r2SCAN gives VW2Mo3 (Cmmm) a volume of the conventional unit cell of 183.8 Å³, a number of atoms in the cell of 12 and a volume per atom of 15.32 Å³.
LDA predicts that zinc-blende BeO has a volume of the conventional unit cell of 53.48 Å³, a number of formula units Z of 4 and a volume per atom of 6.685 Å³.
r2SCAN predicts that Pb4Os6O19 (I23) has a volume of the conventional unit cell (Z = 2) of 781.3 Å³.
PBE+U gives Eu2Cu2RuP4 (Ibam) a volume of the conventional unit cell (Z = 4) of 650.5 Å³.
r2SCAN predicts that MgGa2SnN4 (Pmm2) has a volume of the conventional unit cell of 101.5 Å³ and a number of atoms in the cell of 8.
PBEsol predicts that NbGeP (P4/nmm) has a volume of the conventional unit cell (Z = 2) of 93.80 Å³.
HSE06 gives C4H7BrINTe2 (Cc) a volume of the conventional unit cell of 1183 Å³ and a number of atoms in the cell of 64.
r2SCAN gives Ag4Si (Im-3m) a volume of the conventional unit cell of 199.6 Å³, a number of formula units Z of 2 and a volume per atom of 19.96 Å³.
r2SCAN gives BiRhO3 (Cmcm) a volume of the conventional unit cell of 243.6 Å³, a number of formula units Z of 4 and a volume per atom of 12.18 Å³.
LDA predicts that In2AlP3 (Imm2) has a volume of the conventional unit cell of 275.6 Å³ and a number of atoms in the cell of 12.
PBEsol+D3 gives Hg2SiGeO6 (R-3) a volume of the conventional unit cell (hexagonal axes) of 302.8 Å³ and a number of formula units Z of 3.
WC gives ordered Cd0.5Zn0.5S (R3m) a volume of the conventional unit cell (hexagonal axes, 12 atoms) of 266.3 Å³.
rev-vdW-DF2 predicts that 1T-HfSe2 (P-3m1) has a volume of the conventional unit cell (Z = 1) of 74.46 Å³.
PBEsol predicts that TlGeTe3 (P21/m) (remark: doubtful: the cell's symmetry or starting geometry may have kept it from a lower structure) has a volume of the conventional unit cell of 292.6 Å³, a number of atoms in the cell of 10 and a volume per atom of 29.26 Å³.
r2SCAN predicts that Au2AlBO4 (I-4) has a volume of the conventional unit cell (16 atoms) of 177.7 Å³ and a volume per atom of 11.11 Å³.
PET-OMat-S (machine-learned potential) gives ordered In0.5Ga0.5Bi (P-4m2) a volume of the conventional unit cell (4 atoms) of 116.4 Å³.
r2SCAN gives Ta8CoPt7Ga8 (F-43m) a volume of the conventional unit cell (96 atoms) of 1712 Å³.
GAM predicts that Hf2ZnAl (Pmmm) has a volume of the conventional unit cell of 73.81 Å³ and a number of atoms in the cell of 4.
HSE06 gives Ba3Ta2O8 (R-3m) a volume of the conventional unit cell (hexagonal axes) of 686.8 Å³, a number of formula units Z of 3 and a volume per atom of 17.61 Å³.
r2SCAN gives K2TcO4 (I4/mmm) a volume of the conventional unit cell (14 atoms) of 202.7 Å³ and a volume per atom of 14.48 Å³.
r2SCAN predicts that KLiS (P4/nmm) has a volume of the conventional unit cell of 129.2 Å³, a number of formula units Z of 2 and a volume per atom of 21.53 Å³.
SevenNet-0 (machine-learned potential) predicts that WVN (C2/m) has a volume of the conventional unit cell (Z = 4) of 137.5 Å³.
LDA gives Ru3Co5 (Pmm2) a volume of the conventional unit cell of 88.30 Å³ and a number of atoms in the cell of 8.
rev-vdW-DF2 predicts that NbS2 (P-6m2) has a volume of the conventional unit cell of 227.7 Å³ and a number of formula units Z of 4.
MS-PBEl predicts that Sr4SSe3 (P4/mmm) has a volume of the conventional unit cell of 248.1 Å³ and a number of formula units Z of 1.
r2SCAN gives SrBiO3 (R3) a volume of the conventional unit cell (hexagonal axes) of 495.6 Å³, a number of formula units Z of 6 and a volume per atom of 16.52 Å³.
r2SCAN gives W4As3S8 (P-3) a volume of the conventional unit cell of 650.4 Å³ and a number of formula units Z of 2.
r2SCAN gives RbSiH3 (P21/m) a volume of the conventional unit cell (Z = 2) of 183.2 Å³.
CHGNet 0.3.0 (machine-learned potential) predicts that zinc-blende ZnS (F-43m) has a volume of the conventional unit cell of 161.7 Å³, a number of formula units Z of 4 and a volume per atom of 20.21 Å³.
HSE06+D3 gives LaF2Cl (R-3m) a volume of the conventional unit cell (hexagonal axes, 24 atoms) of 455.9 Å³ and a volume per atom of 19.00 Å³.
r2SCAN predicts that HfTi3Ge4 (Pmmm) has a volume of the conventional unit cell of 133.7 Å³, a number of formula units Z of 1 and a volume per atom of 16.71 Å³.
PBEsol gives ordered Sn1.5Si0.5C (Cm) a volume of the conventional unit cell (12 atoms) of 222.7 Å³.